Computed values

Crystal & Symmetry & Method & MLIP-relaxed volume (no DFT relaxation) [Å³/atom] & ΔE_f with both energy and relaxation from an ML potential instead of DFT [eV per atom] & MLP-predicted formation energy with respect to competing phases for a structure relaxed by the MLP only, without DFT [meV per atom] \\
\hline
In3Se4 & P-3m1 & a learned potential, on a structure that the potential relaxed and DFT didn't & 28.17 & -0.567 & 96 \\
Mg5Si3 & P6_3/mcm, no. 193 & a learned potential, on a structure that the potential relaxed and DFT didn't & 19.09 & -0.024 & 167 \\
Ag2SrAs2O7 & C2, no. 5 & a learned potential, on a structure that the potential relaxed and DFT didn't & 15.71 & -1.544 & 73 \\
Li3Mg2Si5 & P4/mmm & a learned potential, on a structure that the potential relaxed and DFT didn't & 15.12 & -0.004 & 180 \\
Be2BNO6 & C2 & a learned potential, on a structure that the potential relaxed and DFT didn't & 10.35 & -2.012 & -15 \\